{"compound": "NiCuAl", "space_group": "Imma", "method": "LDA", "volume of the unit cell [Å³]": 142.5, "number of atoms in the cell": 12}
{"compound": "Ti5Sn3", "space_group": "P63/mcm", "method": "BLYP", "unit cell volume [Å³]": 322.3, "number of atoms in the cell": 16}
{"compound": "ScNiB4", "space_group": "No. 55", "method": "PBE", "unit cell volume (24 atoms) [Å³]": 211.0, "volume per atom [Å³]": 8.790}
{"compound": "D03 Mg3Y", "method": "rSCAN", "cell volume [Å³]": 390.7, "number of atoms in the cell": 16}
{"compound": "BaYNiO4", "space_group": "No. 14", "method": "r2SCAN+U", "volume of the conventional unit cell (Z = 4) [Å³]": 415.0}
{"compound": "MoSiB4", "space_group": "No. 191", "method": "OFR2", "conventional cell volume [Å³]": 53.92, "number of formula units Z": 1}
{"compound": "KZnLuH6", "space_group": "No. 156", "method": "r2SCAN", "remark": "doubtful: it relaxed to a cell whose proportions differ from the given one's by over 8%", "volume of the conventional unit cell (9 atoms) [Å³]": 99.64}
{"compound": "KCrSe2", "space_group": "R-3m", "method": "r2SCAN", "unit cell volume (hexagonal axes, 12 atoms) [Å³]": 282.1, "volume per atom [Å³]": 23.51}
{"compound": "La4PdO7", "space_group": "No. 12", "method": "PBEsol", "unit cell volume [Å³]": 360.6, "number of formula units Z": 2, "volume per atom [Å³]": 15.03}
{"compound": "CO2", "space_group": "No. 122", "method": "LDA", "unit cell volume [Å³]": 88.51, "number of formula units Z": 4, "volume per atom [Å³]": 7.376}
{"compound": "Ba4Ir2Pt2C3N", "space_group": "No. 69", "method": "r2SCAN", "unit cell volume (48 atoms) [Å³]": 1045}
{"compound": "GaAl5As5Sb", "space_group": "No. 156", "method": "LDA", "conventional cell volume [Å³]": 279.1, "number of atoms in the cell": 12}
{"compound": "LaNiBi", "space_group": "P63/mmc", "method": "PBEsol", "unit-cell volume [Å³]": 144.5, "number of atoms in the cell": 6}
{"compound": "K2Al2Sb2O7", "space_group": "No. 164", "method": "r2SCAN", "unit cell volume [Å³]": 222.7, "number of formula units Z": 1}
{"compound": "RhO2", "space_group": "Fm-3m", "method": "BLYP", "unit-cell volume (12 atoms) [Å³]": 123.3}
{"compound": "Zr4Si3Sb5", "space_group": "P-4m2", "method": "r2SCAN+rVV10", "unit cell volume (Z = 1) [Å³]": 253.1}